DFT results

BaN2F [Pmmn]; DFT (r2SCAN); fraction of incident sunlight absorbed by an opaque specimen 70 %; visible transmittance T_vis at a film thickness of 10 nm 100 %; width of the photon-energy range with hyperbolic dispersion 0.12 eV; ⟨ε2^inter⟩ (800–2500 nm) 7.9
Cu2O [P21/m]; DFT (r2SCAN); fraction of incident sunlight absorbed by an opaque specimen 69 %; visible transmittance T_vis at a film thickness of 10 nm 51 %; width of the photon-energy range with hyperbolic dispersion 0.00 eV; ⟨ε2^inter⟩ (800–2500 nm) 4.6
CaZn2BiSb [P3m1]; r2SCAN+rVV10; fraction of incident sunlight absorbed by an opaque specimen 57 %; visible transmittance T_vis at a film thickness of 10 nm 25 %; width of the photon-energy range with hyperbolic dispersion 0.00 eV; ⟨ε2^inter⟩ (800–2500 nm) 2.3